DFT results

At the r2SCAN meta-GGA level, TaV5Mn6 (Cmmm, No. 65) shows an elastic constant C44 of 77.1 GPa, an elastic constant C55 of 79.2 GPa and an elastic constant C66 of 68.9 GPa.

According to r2SCAN+rVV10, SrC4O4·3H2O (P-1, No. 2) has an elastic constant C44 of 17.0 GPa, an elastic constant C55 of 17.8 GPa, an elastic constant C66 of 10.7 GPa, an elastic constant C14 of 1.5 GPa, an elastic constant C15 of -2.8 GPa and an elastic constant C16 of -4.1 GPa.

According to r2SCAN+rVV10, C16H26B2N2O8 (P1, No. 1) has an elastic constant C45 of 4.7 GPa, an elastic constant C46 of -0.6 GPa and an elastic constant C56 of -3.1 GPa.

At the r2SCAN+rVV10 level, C17H21N (P-1, No. 2) shows an elastic constant C45 of -1.8 GPa, an elastic constant C46 of -0.2 GPa and an elastic constant C56 of 0.9 GPa.